Computed values

With DFT-r2SCAN, we obtain for the Mo3Ge–GaN(10-10) interface an interface energy of 1.83 J/m². With DFT-r2SCAN, we obtain for the In–CdZnTe2(110) interface an interface energy of -0.08 J/m². Calculations on the TaAl3–3C-SiC(001) interface with DFT-r2SCAN yield an interface energy of 2.34 J/m². Calculations on the Rh2Sn–Si(001) interface with DFT-r2SCAN yield an interface energy of -0.73 J/m². Calculations on the TiPdGe–6H-SiC(0001) interface with DFT-r2SCAN yield an interface energy of 1.26 J/m². Calculations on NiBi2 on GaN(10-10) with DFT-r2SCAN yield an interface energy of 1.43 J/m². Calculations on Cu on InAlP2(110) with DFT-r2SCAN yield an interface energy of 1.03 J/m². With DFT-r2SCAN, we obtain for the ScSi–CdZnTe2(001) interface an interface energy of 0.143 J/m². Calculations on the Al–ZnSe(001) interface with DFT-r2SCAN yield an interface energy of 0.446 J/m². Calculations on the Pd2Ga–AlGaSb2(110) interface with DFT-r2SCAN yield an interface energy of 0.48 J/m². Calculations on HfSi on Si(111), with segregated Bi with DFT-r2SCAN yield an interface energy of 1.26 J/m². With DFT-r2SCAN, we obtain for the HfNi2Si2–SiGe(001) interface an interface energy of 1.24 J/m². Calculations on the ZrNi–4H-SiC(000-1) interface with DFT-r2SCAN yield an interface energy of 1.21 J/m². With DFT-r2SCAN, we obtain for Rh2Sb on β-Ga2O3(100) an interface energy of 1.36 J/m². Calculations on the Sb–c-BN(110) interface with DFT-r2SCAN yield an interface energy of 3.31 J/m². With DFT-r2SCAN, we obtain for the Nb4N5–Ge(001) interface an interface energy of 1.79 J/m². Calculations on the ZrIr2–AlGaSb2(001) interface with DFT-r2SCAN yield an interface energy of 0.73 J/m². Calculations on LaPd5 on Ga2AsP(001) with DFT-r2SCAN yield an interface energy of -0.12 J/m². With DFT-r2SCAN, we obtain for CuS on Ge(111) an interface energy of -0.55 J/m². With DFT-r2SCAN, we obtain for the Ti5Si3–AlSb(110) interface an interface energy of 1.10 J/m². Calculations on the Ta2Si–GaAs(001) interface with DFT-r2SCAN yield an interface energy of 1.38 J/m². Calculations on the Y5Si3–AlGaN2(000-1) interface with DFT-r2SCAN yield an interface energy of 0.46 J/m². Calculations on the TiRe–Si(001) interface with DFT-r2SCAN yield an interface energy of 0.38 J/m². Calculations on the Os–SiGe(110) interface with DFT-r2SCAN yield an interface energy of 1.25 J/m².